At the DFT (r2SCAN) level, LaLiSTe [R-3m] (-0.75% biaxial strain parallel to (10-10)) shows a lowest zone-center optical phonon frequency (negative if imaginary) of 53.07 1/cm.